## Cu9Na6O32P8 in P-1
r²SCAN+U results
μ_0M_s: 0.019 T